We ran HSE06 hybrid DFT on the (21-31) surface of Li2BeF4 (space group R-3) (ending in Li over Li and 3 F, from the bulk band edges) and found that its surface ionisation energy is 10.32 eV.

We ran r2SCAN meta-GGA on SrNiCuGe (space group R3m) and found that its Sr 4d contribution to N(E_F) in states per eV per Sr atom is 0.34, its Ni 3d contribution to N(E_F) in states per eV per Ni atom is 0.65, its Cu 3d contribution to N(E_F) in states per eV per Cu atom is 0.13, its Ge 4s contribution to N(E_F) in states per eV per Ge atom is 0.025 and its Ge 4p contribution to N(E_F) in states per eV per Ge atom is 0.49.

When amorphous Zr0.65Ti0.22Ta0.13O2.065 is calculated with r2SCAN+rVV10 (remark: a learned potential made the glass), the phonon heat capacity C_v(100 K) in the harmonic approximation is 0.172 J/g·K, the phonon heat capacity C_v(150 K) in the harmonic approximation is 0.273 J/g·K, the phonon heat capacity C_v(200 K) in the harmonic approximation is 0.353 J/g·K, the phonon heat capacity C_v(250 K) in the harmonic approximation is 0.411 J/g·K, the phonon heat capacity C_v(300 K) in the harmonic approximation is 0.454 J/g·K and the phonon heat capacity C_v(400 K) in the harmonic approximation is 0.509 J/g·K.

When Rb2Y2SnO6 (space group C2/m) is calculated with r2SCAN meta-GGA, the electron m* (∥ b) is 0.44 mₑ, the electron effective mass perpendicular to the bc plane is 0.45 mₑ and the electron m* (∥ c) is 0.59 mₑ.

We ran r2SCAN+U with independent particles and HSE06's gap, where absorption reaches 1 per μm on NiMn2O4 (space group P4122) (gap: HSE06, wavelength: 589, thickness: 500) (remark: by direct transitions alone, 0.32 eV above the indirect gap) and found that its photon energy at which the absorption coefficient reaches 1 μm⁻¹ is 2.29 eV.

When MgZr2In2 (space group P4/mbm) is calculated with r2SCAN meta-GGA, the position of the reflectivity dip is 550 nm and the reflectance at the local minimum of the reflection spectrum is 45 %.

When Ba6SbB3S12 (space group P21/c) is calculated with r2SCAN-L, the formation enthalpy is -1.60 eV atom⁻¹.

When Hf5Zn4Al (space group P4/mmm) is calculated with r2SCAN meta-GGA, the ε′(633 nm) is 4.1 and the dielectric loss factor ε″ at 633 nm wavelength is 26.